crystal  symmetry  case  theory  remark  result
forsterite (dimagnesium silicate)  Pnma  -  DFT (r2SCAN)  -  mass-specific heat capacity at 300 K 0.846 J/g·K
Yb4Os6O19  I23  -  DFT (r2SCAN)  -  electronic density of states at the Fermi level N(E_F) 0.83 per eV per atom
La5Pd6In11  Cmmm  -  DFT (r2SCAN)  -  plasma frequency 2.22 eV; root-mean-square Fermi velocity 3.79 ×10⁵ m/s; ρλ 41.3 ×10⁻¹⁶ Ω m²; minimum unscreened plasma frequency 1.44 eV; maximum plasma frequency 3.11 eV; best-axis ρλ 23.3 ×10⁻¹⁶ Ω m²
KScHBP2O9  P-1  -  DFT (r2SCAN)  -  vibrational free energy at 50 K 112 meV atom⁻¹; vibrational free energy at 100 K 110 meV atom⁻¹; vibrational free energy at 200 K 103 meV atom⁻¹; vibrational free energy at 298 K 91 meV atom⁻¹; vibrational free energy at 600 K 23 meV atom⁻¹; vibrational free energy at 1000 K -117 meV atom⁻¹
Ra3NpO6  C2/m  -  DFT (r2SCAN)  -  E_above_hull 0.0 meV atom⁻¹; cohesive energy (E_coh) 5.66 eV per atom; volumetric mass density 8.59 g/cm3; E_form (SOC) -3.106 eV per atom
CsZn2ScBr8  R-3  -  r²SCAN+rVV10 shifted to the HSE06 gap  -  photon energy at which the direct absorption coefficient reaches 1 μm⁻¹ 3.63 eV; calculated onset energy in excess of the band gap E_g 0.07 eV; photon energy at which the direct absorption coefficient reaches 10 μm⁻¹ 4.41 eV; 589 nm absorption coefficient due to k-conserving transitions 0.00 per μm; ideal PCE at 0.5 μm absorber thickness (direct transitions only) 0.6 %
ZnO  P63mc  -  r²SCAN+SOC  The undoped crystal's own electrons and holes change the coefficient by 10 μV/K or more up to 10¹⁸ per cm³ at 900 K, and the second set's often at heavier doping and lower temperature too. Those values hang on the gap, and on giving electrons and holes the same relaxation time. r2SCAN usually makes a gap too narrow  undoped thermopower at 600 K with ∇T along a -790 μV K⁻¹; undoped thermopower at 900 K with ∇T along a -509 μV K⁻¹; intrinsic S_cc(600 K) -865 μV K⁻¹; intrinsic S_cc(900 K) -589 μV K⁻¹
Mn2Pd6B  P4/mmm  -  DFT (r2SCAN)  metallic, and in good metals electrons carry most of the heat  Pugh's ratio B/G 2.64; longitudinal sound velocity 4.97 km s⁻¹; shear wave velocity 2.49 km s⁻¹; mean sound velocity v_m 2.80 km s⁻¹; characteristic Debye temperature Θ 342 K; theoretical minimum κ_L 0.93 W/(m·K)
interface of GaP1−xSbx (x = 0.75) with ZnSe1−xTex (x = 0.375), strained to InP (110)  -  -  HSE06+SOC  this method failed a lab check: barrier for electrons  barrier height for electrons going from GaP0.25Sb0.75 to ZnSe0.625Te0.375 -0.142 eV
a-In2O3–SnO2–Ga2O3–ZnO (21.2 mol% In2O3, 37 mol% SnO2, 15.8 mol% Ga2O3, 26 mol% ZnO)  -  -  r²SCAN+rVV10  a learned potential made the glass; this method failed its lab check; its conductivities tend to be low  thermal conductivity at 100 K from Allen-Feldman theory 0.451 W/(m·K); thermal conductivity at 150 K from Allen-Feldman theory 0.594 W/(m·K); thermal conductivity at 200 K from Allen-Feldman theory 0.692 W/(m·K); thermal conductivity at 250 K from Allen-Feldman theory 0.759 W/(m·K); thermal conductivity at 400 K from Allen-Feldman theory 0.864 W/(m·K); thermal conductivity at 500 K from Allen-Feldman theory 0.895 W/(m·K)
film of rhombohedral AgInO2(01-12) on cubic RbCl(100)  -  -  r²SCAN+rVV10  -  work of interfacial separation 0.48 J/m²; shortest nearest-neighbor distance across the interface 2.71 Å; interface dipole Δ 1.21 eV
film of trigonal Ti2O(0001) on rhombohedral Fe2O3(0001)  -  -  r²SCAN+rVV10  this method failed a lab check: work of separation  work of interfacial separation 4.47 J/m²
HfNi5As  P4/mmm  -  DFT (r2SCAN)  -  interband imaginary permittivity ε″ at 3 eV 15; interband imaginary permittivity ε″ at 5 eV 9.2
NdMoReO8  P21/c  -  DFT (r2SCAN)  -  elastic stiffness constant C44 17.5 GPa; elastic stiffness constant C55 17.5 GPa; elastic stiffness constant C66 20.9 GPa; elastic stiffness constant C15 -1.6 GPa; elastic stiffness constant C25 -3.1 GPa; elastic stiffness constant C35 0.3 GPa
SmTiGe  I4/mmm  -  DFT (r2SCAN)  doubtful: the cell isn't fully relaxed  D(E) averaged from about 0.2 eV below to about 0.2 eV above E_F 1.755 states/eV per atom; spin polarization P close to the Fermi level 85.05 %; max. atomic spin moment m_s 5.630 μ_B
Ba2GeS4  P21/m  holes  r²SCAN+SOC  -  absolute Seebeck coefficient S(T = 600 K) at doping level N = 1e+18 cm⁻³ 650 μV K⁻¹; absolute Seebeck coefficient S(T = 600 K) at doping level N = 1e+19 cm⁻³ 452 μV K⁻¹; absolute Seebeck coefficient S(T = 600 K) at doping level N = 1e+20 cm⁻³ 257 μV K⁻¹; absolute Seebeck coefficient S(T = 600 K) at doping level N = 1e+21 cm⁻³ 83 μV K⁻¹
Cu2BeSiTe4  I-42m  Be(Si) center, in the growth that favours it most  r²SCAN+rVV10 with HSE06 band edges  further charges may be stable  energy of defect formation with the Fermi level at the gap centre 0.42 eV
Ba3Cr2WO9  P63/mmc  -  hybrid DFT (HSE06)  -  maximum magnitude of the atomic-sphere moment μ(Cr) 2.38 μ_B
Sc2CF2  P-3m1  B(C) center, in the growth that favours it most  r²SCAN+rVV10 with HSE06 band edges  -  energy of defect formation with the Fermi level at the gap centre 1.42 eV
Sr5In5Sn  P-6m2  -  DFT (r2SCAN)  -  spectral width of the hyperbolic regime 0.00 eV; avg. Im ε_inter for λ from 800 to 2500 nm 31
Y4Si2O7S3  I41/amd  positive charge carriers (holes)  r²SCAN+SOC  The holes are so heavy that they may hop rather than move in bands, which the calculation assumes  absolute Seebeck coefficient S(T = 600 K) at doping level N = 1e+18 cm⁻³ 743 μV K⁻¹; absolute Seebeck coefficient S(T = 600 K) at doping level N = 1e+19 cm⁻³ 545 μV K⁻¹; absolute Seebeck coefficient S(T = 600 K) at doping level N = 1e+20 cm⁻³ 347 μV K⁻¹; absolute Seebeck coefficient S(T = 600 K) at doping level N = 1e+21 cm⁻³ 158 μV K⁻¹
Mo3InO9  P6mm  +3.6% uniaxial strain along [0001]  PBEsol+DMFT  -  maximum PM-phase persistent d-shell moment 0.291 μ_B; max. instantaneous d moment 1.574 μ_B; m*/m_band 1.383
LaMo2O6  P21  -  r²SCAN+U  -  elastic stiffness constant C44 64.3 GPa; elastic stiffness constant C55 51.6 GPa; elastic stiffness constant C66 45.0 GPa; elastic stiffness constant C15 1.4 GPa; elastic stiffness constant C25 15.1 GPa; elastic stiffness constant C35 -22.1 GPa
Sc2MgIn  Pmmm  -  DFT (r2SCAN)  -  mean Bader charge on scandium atoms 1.08 e; mean Bader charge on indium atoms -1.97 e
RbYS2  R-3m  P(S) center, in the growth that favours it most  r²SCAN+rVV10 with HSE06 band edges  -  energy of formation for net charge +3 with the electron chemical potential at the VBM -0.22 eV; energy of formation for net charge +2 with the electron chemical potential at the VBM 0.20 eV; energy of formation for net charge +1 with the electron chemical potential at the VBM 0.83 eV; energy of formation for net charge 0 with the electron chemical potential at the VBM 1.62 eV; energy of formation for net charge -1 with the electron chemical potential at the VBM 2.98 eV
Ac3AlS6  Cmc21  -  r²SCAN+rVV10  -  formation energy -2.3 eV per atom
Ba3Bi2O6  I4/mmm  holes  HSE06+SOC  -  absolute Seebeck coefficient S(T = 300 K) at doping level N = 1e+18 cm⁻³ 433 μV K⁻¹; absolute Seebeck coefficient S(T = 300 K) at doping level N = 1e+19 cm⁻³ 235 μV K⁻¹; absolute Seebeck coefficient S(T = 300 K) at doping level N = 1e+20 cm⁻³ 58 μV K⁻¹
Ca2ZnSb2  Cmc21  -  r²SCAN and r²SCAN+rVV10  -  highest polar longitudinal optical phonon frequency 246 cm-1
Rb2ZrBr4F2  C2/m  -  r²SCAN+rVV10  -  formation energy -2.5 eV per atom
Ti5Ta5Mo2  C2/m  -  DFT (r2SCAN)  -  Fermi-level DOS including spin-orbit effects 1.18 per eV per atom
cubic LaRu2(111)/β-TeO3(01-12) contact  -  -  r²SCAN+rVV10 with HSE06 band edges  this method failed a lab check: a barrier's change between two metals on one substrate  E_c − E_F at the interface -0.19 eV; E_F − E_v at the interface 3.33 eV
TiPtSi  P-62m  -  DFT (r2SCAN)  -  atomic volume 15 A^3/atom